Crystal	Space group	Functional	Result
copper(I) sulfide	Imm2	r2SCAN meta-GGA	cell volume V (Z = 2) 91.02 Å³
CsCl-type YRh	-	LAK	volume of the conventional unit cell (Z = 1) 42.02 Å³; volume per atom 21.01 Å³
Ca₂₃HgSb₈(BO₃)₈	P1	r2SCANh	volume of the unit cell 1184 Å³; number of atoms in the cell 64
Co3InN	Pm-3m	BEEF-vdW	unit-cell volume 57.75 Å³; number of atoms in the cell 5
WMo₂Se₆	P6̄m2	r2SCAN+D4	unit cell volume (9 atoms) 204.2 Å³; volume per atom 22.69 Å³
Si₆C₄SnGe	Cm	DFT (PBEsol)	unit-cell volume 349.5 Å³; number of atoms in the cell 24
rock-salt hafnium nitride	-	vdW-DF2	unit cell volume 98.71 Å³; number of atoms in the cell 8
Li3Mg2NbO6	Fddd	HSE06 hybrid DFT	unit-cell volume (Z = 8) 897.6 Å³
HfSi7	Fm-3m	HSE06 hybrid DFT	unit cell volume (Z = 4) 477.5 Å³
selenium	P3₁21	PET-OMat-S+D3(BJ) (machine-learned potential)	volume of the unit cell (3 atoms) 75.85 Å³; volume per atom 25.28 Å³
aluminum niobate	F4̄3m	WC	cell volume V 568.3 Å³; number of formula units Z 4
LiLaSb₂	P4/nmm	r2SCAN meta-GGA	volume of the conventional unit cell 215.4 Å³; number of atoms in the cell 8; volume per atom 26.92 Å³